DFT results

[DFT-r2SCAN] monoclinic gallia, complex formed by a C dopant on an O site and a Mg dopant on a Ga site (CO–MgGa) (remark: the host may rearrange around C_O–Mg_Ga(+1)): transition level above valence band (+2/+1) = 1.48 eV, transition level above valence band (+1/0) = 2.13 eV
[DD-RSH-CAM] rubidium hexachloroplatinate(IV) (Fm-3m), Rb interstitial (Rb_i) (remark: further charges may be stable): transition level above valence band (+1/0) = 3.90 eV, transition level below conduction band (+1/0) = 0.98 eV